| formula | symmetry | functional | result |
|---|---|---|---|
| LaPtP | P-6m2 | PET-OMAD-S (machine-learned potential) | cell volume V (Z = 1) 61.65 Å³ |
| chalcopyrite AuInS2 | - | DFT-PBEsol | cell volume V 379.2 Å³; number of formula units Z 4; volume per atom 23.70 Å³ |
| DyK3Pm2S6 | C2/m | r2SCAN+rVV10 | cell volume V (Z = 2) 635.3 Å³ |
| As4HgMgSn2 | I-4 | DFT (LDA) | cell volume V 431.6 Å³; number of atoms in the cell 16 |
| AgAu6Ba2 | C2 | DFT-r2SCAN | cell volume V 2211 Å³; number of formula units Z 10; volume per atom 24.57 Å³ |
| SSb2Se2 | Pnma | r2SCAN+rVV10 | cell volume V (20 atoms) 528.8 Å³ |
| F6PdSr | R-3m | mBEEF | cell volume V (hexagonal axes) 324.3 Å³; number of formula units Z 3 |
| Ca6Cd2N | Fm-3m | DFT-HSE06 | cell volume V (36 atoms) 1052 Å³; volume per atom 29.23 Å³ |
| BiFeO3 | P213 | PBE+U | cell volume V 273.2 Å³; number of formula units Z 4 |
| Bi2SSb2Te5 | Pm | PET-OMAD-S+D3(BJ) (machine-learned potential) | cell volume V 292.1 Å³; number of formula units Z 1 |
| GaGeSc | Cmcm | PET-MAD-S 1.6 (machine-learned potential) | cell volume V (12 atoms) 218.0 Å³; volume per atom 18.17 Å³ |
| Cs4Li4PoTe3 | I4mm | DFT-r2SCAN | cell volume V 869.7 Å³; number of formula units Z 2 |
| HfAl2Si | I-4m2 | MACE-MPA-0 (machine-learned potential) | cell volume V 129.4 Å³; number of formula units Z 2 |
| NPdSSc | P4/mmm | mBEEF | cell volume V (Z = 1) 56.82 Å³ |
| O2Pr2Se | P-3m1 | r2SCAN+rVV10 | cell volume V 99.65 Å³; number of atoms in the cell 5 |
| trirutile-type MgO6Ta2 | - | r2SCAN+rVV10 | cell volume V (18 atoms) 203.4 Å³ |